First-principles data

Calculations on orthorhombic Mo<sub>2</sub>NbSi<sub>6</sub> (#21) with PBE yield a volume of the conventional unit cell (Z = 2) of 251.0 Å³.
Calculations on cubic NiRhW<sub>6</sub> (#200) with HSE06 yield a volume of the conventional unit cell (Z = 1) of 119.5 Å³.
Calculations on tetragonal AgBr<sub>6</sub>Cs<sub>2</sub>Pb (#87) with LDA yield a volume of the conventional unit cell of 657.9 Å³ and a number of atoms in the cell of 20.
Calculations on monoclinic AlAs<sub>2</sub>GaMg<sub>2</sub>Te<sub>2</sub> (#6) with r2SCAN+rVV10 yield a volume of the conventional unit cell of 218.2 Å³ and a number of atoms in the cell of 8.
With r2SCAN, we obtain for MnAu7 (Fm-3m) a volume of the conventional unit cell (Z = 4) of 555.8 Å³ and a volume per atom of 17.37 Å³.
Calculations on monoclinic BiO<sub>4</sub>Rb<sub>2</sub>Sb (#5) with LDA yield a volume of the conventional unit cell (16 atoms) of 313.1 Å³.
Calculations on Al2AsSb (P3m1) with PET-OMat-S+D3(BJ) (machine-learned potential) yield a volume of the conventional unit cell (4 atoms) of 103.5 Å³.
With r2SCAN, we obtain for monoclinic BCN (#10) a volume of the conventional unit cell of 419.8 Å³ and a number of atoms in the cell of 72.
With PBE, we obtain for tetragonal O<sub>4</sub>SiSn (#82) a volume of the conventional unit cell of 219.6 Å³ and a number of formula units Z of 2.
With PET-OMat-S (machine-learned potential), we obtain for Nb a volume of the conventional unit cell (2 atoms) of 36.58 Å³.
With r2SCAN, we obtain for trigonal AsCrSe<sub>3</sub>V<sub>3</sub> (#156) a volume of the conventional unit cell (8 atoms) of 144.2 Å³ and a volume per atom of 18.02 Å³.
With PBE, we obtain for triclinic GeO<sub>8</sub>Si<sub>2</sub>Sn (#2) a volume of the conventional unit cell of 114.0 Å³ and a number of atoms in the cell of 12.
With r2SCAN, we obtain for tetragonal Cu<sub>4</sub>Zn (#87) a volume of the conventional unit cell of 118.2 Å³ and a number of atoms in the cell of 10.
Calculations on monoclinic Ag<sub>7</sub>InO<sub>28</sub>P<sub>8</sub> (#5) with r2SCAN yield a volume of the conventional unit cell (Z = 2) of 1098 Å³.
Calculations on Ga2AlNAs2 (I-4m2) with r2SCAN yield a volume of the conventional unit cell (12 atoms) of 221.3 Å³.
With r2SCAN, we obtain for monoclinic Fe<sub>2</sub>IrRh<sub>6</sub> (#12) a volume of the conventional unit cell (Z = 2) of 244.1 Å³ and a volume per atom of 13.56 Å³.